Calculated properties

tetragonal hafnium dioxide | MACE-MPA-0 (machine-learned potential) | volume of the unit cell (Z = 2): 67.51 Å³ | volume per atom: 11.25 Å³
Rb3Cu2ZnF9 in Cmcm | DFT-r2SCAN | unit cell volume: 835.2 Å³ | number of formula units Z: 4 | volume per atom: 13.92 Å³